Simulation summary

Task: estimate the DFT (r2SCAN) result for Na<sub>6</sub>Pb<sub>3</sub>P<sub>4</sub>S<sub>16</sub> in R3m, #160.
Answer: ⟨V<sub>Bader</sub>⟩(Na) 10.2 Å³, ⟨V<sub>Bader</sub>⟩(Pb) 25.2 Å³, ⟨V<sub>Bader</sub>⟩(P) 10.3 Å³ and ⟨V<sub>Bader</sub>⟩(S) 31.4 Å³

Task: estimate the DFT (r2SCAN) result for SrNb<sub>6</sub>O<sub>16</sub> in Amm2, #38.
Answer: ⟨V<sub>Bader</sub>⟩(Sr) 16.1 Å³, ⟨V<sub>Bader</sub>⟩(Nb) 9.0 Å³ and ⟨V<sub>Bader</sub>⟩(O) 14.1 Å³

Task: estimate the DFT (r2SCAN) result for Y<sub>3</sub>PdAl<sub>3</sub>Si<sub>2</sub> in P-62m, #189.
Answer: ⟨V<sub>Bader</sub>⟩(Y) 15.6 Å³, ⟨V<sub>Bader</sub>⟩(Pd) 30.1 Å³, ⟨V<sub>Bader</sub>⟩(Al) 12.7 Å³ and ⟨V<sub>Bader</sub>⟩(Si) 29.8 Å³

Q: What does DFT (r2SCAN) give for RbLuP2O7 in P21/c?
A: The ⟨V<sub>Bader</sub>⟩(Rb) is 27.4 Å³, the ⟨V<sub>Bader</sub>⟩(Lu) is 11.9 Å³, the ⟨V<sub>Bader</sub>⟩(P) is 2.8 Å³ and the ⟨V<sub>Bader</sub>⟩(O) is 17.3 Å³.

Q: What does DFT (r2SCAN) give for Pt2Mo-type MoNi2 in Immm?
A: The ⟨V<sub>Bader</sub>⟩(Mo) is 13.3 Å³ and the ⟨V<sub>Bader</sub>⟩(Ni) is 11.4 Å³.

Q: What does r2SCAN+U give for Rb<sub>2</sub>MgV<sub>3</sub>F<sub>12</sub> in C2/m, #12?
A: The ⟨V<sub>Bader</sub>⟩(Rb) is 30.5 Å³, the ⟨V<sub>Bader</sub>⟩(Mg) is 4.4 Å³, the ⟨V<sub>Bader</sub>⟩(V) is 8.4 Å³ and the ⟨V<sub>Bader</sub>⟩(F) is 15.4 Å³.

Q: What does r2SCAN+U give for HgCr2(P2O7)2 in P-1?
A: The ⟨V<sub>Bader</sub>⟩(Hg) is 21.4 Å³, the ⟨V<sub>Bader</sub>⟩(Cr) is 7.6 Å³, the ⟨V<sub>Bader</sub>⟩(P) is 2.8 Å³ and the ⟨V<sub>Bader</sub>⟩(O) is 14.6 Å³.

Q: What does DFT (r2SCAN) give for Ag<sub>3</sub>ZnGa in C2/m, #12?
A: The ⟨V<sub>Bader</sub>⟩(Ag) is 18.9 Å³, the ⟨V<sub>Bader</sub>⟩(Zn) is 13.7 Å³ and the ⟨V<sub>Bader</sub>⟩(Ga) is 16.7 Å³.

Task: estimate the r2SCAN+U+rVV10 result for KCdVCl6 in Cc.
Answer: ⟨V<sub>Bader</sub>⟩(K) 21.5 Å³, ⟨V<sub>Bader</sub>⟩(Cd) 15.9 Å³, ⟨V<sub>Bader</sub>⟩(V) 9.4 Å³ and ⟨V<sub>Bader</sub>⟩(Cl) 32.1 Å³

Task: estimate the DFT (r2SCAN) result for ScHf4Zr4 in I4/mmm.
Answer: ⟨V<sub>Bader</sub>⟩(Sc) 13.7 Å³, ⟨V<sub>Bader</sub>⟩(Hf) 24.8 Å³ and ⟨V<sub>Bader</sub>⟩(Zr) 23.4 Å³

Task: estimate the r2SCAN+rVV10 result for moncheite (PtTe<sub>2</sub>).
Answer: ⟨V<sub>Bader</sub>⟩(Pt) 21.1 Å³ and ⟨V<sub>Bader</sub>⟩(Te) 26.9 Å³

Q: What does DFT (r2SCAN) give for TiFeB3 in Cmcm?
A: The ⟨V<sub>Bader</sub>⟩(Ti) is 8.0 Å³, the ⟨V<sub>Bader</sub>⟩(Fe) is 9.5 Å³ and the ⟨V<sub>Bader</sub>⟩(B) is 8.1 Å³.

Task: estimate the DFT (r2SCAN) result for Sr<sub>3</sub>Ni<sub>3</sub>Ga<sub>4</sub> in R3m, #160.
Answer: ⟨V<sub>Bader</sub>⟩(Sr) 20.4 Å³, ⟨V<sub>Bader</sub>⟩(Ni) 18.0 Å³ and ⟨V<sub>Bader</sub>⟩(Ga) 24.4 Å³

Task: estimate the r2SCAN+rVV10 result for SrHfTe<sub>3</sub> in C2, #5.
Answer: ⟨V<sub>Bader</sub>⟩(Sr) 20.3 Å³, ⟨V<sub>Bader</sub>⟩(Hf) 15.2 Å³ and ⟨V<sub>Bader</sub>⟩(Te) 47.9 Å³

Q: What does r2SCAN+U give for CoSnO<sub>3</sub> in R3c, #161?
A: The ⟨V<sub>Bader</sub>⟩(Co) is 9.6 Å³, the ⟨V<sub>Bader</sub>⟩(Sn) is 10.0 Å³ and the ⟨V<sub>Bader</sub>⟩(O) is 12.3 Å³.

Task: estimate the r2SCAN+U result for SrLaMnTaO<sub>6</sub> in Pc, #7.
Answer: ⟨V<sub>Bader</sub>⟩(Sr) 16.0 Å³, ⟨V<sub>Bader</sub>⟩(La) 18.1 Å³, ⟨V<sub>Bader</sub>⟩(Mn) 9.6 Å³, ⟨V<sub>Bader</sub>⟩(Ta) 8.9 Å³ and ⟨V<sub>Bader</sub>⟩(O) 13.4 Å³

Q: What does DFT (r2SCAN) give for Ag<sub>2</sub>CuS<sub>2</sub> in Immm, #71?
A: The ⟨V<sub>Bader</sub>⟩(Ag) is 20.1 Å³, the ⟨V<sub>Bader</sub>⟩(Cu) is 15.8 Å³ and the ⟨V<sub>Bader</sub>⟩(S) is 21.8 Å³.

Q: What does r2SCAN+U give for Ba3Sr5Cu4Co4O24 in Cm?
A: The ⟨V<sub>Bader</sub>⟩(Ba) is 19.9 Å³, the ⟨V<sub>Bader</sub>⟩(Sr) is 15.1 Å³, the ⟨V<sub>Bader</sub>⟩(Cu) is 7.3 Å³, the ⟨V<sub>Bader</sub>⟩(Co) is 7.0 Å³ and the ⟨V<sub>Bader</sub>⟩(O) is 11.6 Å³.

Q: What does r2SCAN+rVV10 give for La<sub>4</sub>Bi<sub>2</sub>PN<sub>2</sub> in C2/m, #12?
A: The ⟨V<sub>Bader</sub>⟩(La) is 24.7 Å³, the ⟨V<sub>Bader</sub>⟩(Bi) is 51.3 Å³, the ⟨V<sub>Bader</sub>⟩(P) is 33.1 Å³ and the ⟨V<sub>Bader</sub>⟩(N) is 16.8 Å³.

Task: estimate the DFT (r2SCAN) result for hexagonal BiPO4 in P3121.
Answer: ⟨V<sub>Bader</sub>⟩(Bi) 18.1 Å³, ⟨V<sub>Bader</sub>⟩(P) 2.8 Å³ and ⟨V<sub>Bader</sub>⟩(O) 15.7 Å³

Task: estimate the r2SCAN+rVV10 result for Y<sub>6</sub>AsP<sub>2</sub>Te<sub>3</sub> in C2/m, #12.
Answer: ⟨V<sub>Bader</sub>⟩(Y) 16.1 Å³, ⟨V<sub>Bader</sub>⟩(As) 33.5 Å³, ⟨V<sub>Bader</sub>⟩(P) 31.8 Å³ and ⟨V<sub>Bader</sub>⟩(Te) 39.5 Å³

Task: estimate the DFT (r2SCAN) result for Ba<sub>3</sub>SrIn in Pmma, #51.
Answer: ⟨V<sub>Bader</sub>⟩(Ba) 44.4 Å³, ⟨V<sub>Bader</sub>⟩(Sr) 70.3 Å³ and ⟨V<sub>Bader</sub>⟩(In) 62.5 Å³

Q: What does r2SCAN+rVV10 give for Ag<sub>2</sub>CdSnTe<sub>3</sub>S in Cm, #8?
A: The ⟨V<sub>Bader</sub>⟩(Ag) is 24.4 Å³, the ⟨V<sub>Bader</sub>⟩(Cd) is 23.7 Å³, the ⟨V<sub>Bader</sub>⟩(Sn) is 24.5 Å³, the ⟨V<sub>Bader</sub>⟩(Te) is 40.2 Å³ and the ⟨V<sub>Bader</sub>⟩(S) is 28.1 Å³.

Q: What does DFT (r2SCAN) give for Na<sub>2</sub>MnGe<sub>2</sub>S<sub>6</sub> in Cc, #9?
A: The ⟨V<sub>Bader</sub>⟩(Na) is 10.6 Å³, the ⟨V<sub>Bader</sub>⟩(Mn) is 13.9 Å³, the ⟨V<sub>Bader</sub>⟩(Ge) is 12.6 Å³ and the ⟨V<sub>Bader</sub>⟩(S) is 33.4 Å³.

Task: estimate the DFT (r2SCAN) result for Hf<sub>3</sub>PdAl<sub>3</sub>Ge<sub>2</sub> in P-62m, #189.
Answer: ⟨V<sub>Bader</sub>⟩(Hf) 15.3 Å³, ⟨V<sub>Bader</sub>⟩(Pd) 28.1 Å³, ⟨V<sub>Bader</sub>⟩(Al) 9.4 Å³ and ⟨V<sub>Bader</sub>⟩(Ge) 25.8 Å³

Task: estimate the r2SCAN+rVV10 result for CuC<sub>10</sub>N<sub>4</sub>H<sub>4</sub>S<sub>4</sub>Cl<sub>2</sub> in P-1, #2.
Answer: ⟨V<sub>Bader</sub>⟩(Cu) 11.0 Å³, ⟨V<sub>Bader</sub>⟩(C) 9.3 Å³, ⟨V<sub>Bader</sub>⟩(N) 13.7 Å³, ⟨V<sub>Bader</sub>⟩(H) 6.2 Å³, ⟨V<sub>Bader</sub>⟩(S) 21.9 Å³ and ⟨V<sub>Bader</sub>⟩(Cl) 28.6 Å³

Q: What does DFT (r2SCAN) give for HfZr3Al8 in R3m?
A: The ⟨V<sub>Bader</sub>⟩(Hf) is 18.2 Å³, the ⟨V<sub>Bader</sub>⟩(Zr) is 17.4 Å³ and the ⟨V<sub>Bader</sub>⟩(Al) is 17.4 Å³.

Q: What does DFT (r2SCAN) give for U3Pd20Si6 in Fm-3m?
A: The ⟨V<sub>Bader</sub>⟩(U) is 19.5 Å³, the ⟨V<sub>Bader</sub>⟩(Pd) is 17.2 Å³ and the ⟨V<sub>Bader</sub>⟩(Si) is 10.0 Å³.

Task: estimate the DFT (r2SCAN) result for HfAgAu<sub>6</sub> in C2/m, #12.
Answer: ⟨V<sub>Bader</sub>⟩(Hf) 12.6 Å³, ⟨V<sub>Bader</sub>⟩(Ag) 15.6 Å³ and ⟨V<sub>Bader</sub>⟩(Au) 19.0 Å³

Task: estimate the r2SCAN+rVV10 result for RbLaHg<sub>2</sub>Br<sub>8</sub> in P-1, #2.
Answer: ⟨V<sub>Bader</sub>⟩(Rb) 30.5 Å³, ⟨V<sub>Bader</sub>⟩(La) 21.7 Å³, ⟨V<sub>Bader</sub>⟩(Hg) 23.9 Å³ and ⟨V<sub>Bader</sub>⟩(Br) 39.1 Å³

Task: estimate the r2SCAN+rVV10 result for K2CePaSe4 in P2/m.
Answer: ⟨V<sub>Bader</sub>⟩(K) 21.4 Å³, ⟨V<sub>Bader</sub>⟩(Ce) 21.8 Å³, ⟨V<sub>Bader</sub>⟩(Pa) 23.2 Å³ and ⟨V<sub>Bader</sub>⟩(Se) 38.8 Å³

Q: What does DFT (r2SCAN) give for Na3Mg2SbO6 in C2/m?
A: The ⟨V<sub>Bader</sub>⟩(Na) is 7.7 Å³, the ⟨V<sub>Bader</sub>⟩(Mg) is 4.7 Å³, the ⟨V<sub>Bader</sub>⟩(Sb) is 9.1 Å³ and the ⟨V<sub>Bader</sub>⟩(O) is 15.0 Å³.